| formula | space group | theory | result |
|---|---|---|---|
| alpha-zinc diphosphide | - | r²SCAN | average energy of the polar longitudinal-optic modes 33 meV |
| Ru9Al7 | Pm-3m | r²SCAN | rigidity modulus 122 GPa; Young's modulus 311 GPa |